ThNBr in P4/nmm by r2SCAN+D4 -> unit cell volume 128.8 Å³, number of formula units Z 2, volume per atom 21.46 Å³
LaSbO4 in Cmmm by DFT (PBEsol) -> unit cell volume (Z = 2) 177.9 Å³, volume per atom 14.82 Å³
BaMgSbAs in I4/mmm by r2SCAN+rVV10 -> unit cell volume (16 atoms) 463.8 Å³
ZrTa2C in C2/m by PET-MAD-S 1.6 (machine-learned potential) -> unit cell volume (Z = 2) 130.7 Å³